First-principles data

amorphous As29Ga8Si5Se58 was studied in r²SCAN+D3 (remark: a learned potential made the glass), where its calculated band gap excluding tail states equals 1.736 eV.

Within r²SCAN+D3, amorphous Sb16Se13.9Si18Te52.1 (remark: a learned potential made the glass) is found to have a calculated band gap excluding tail states of 1.332 eV.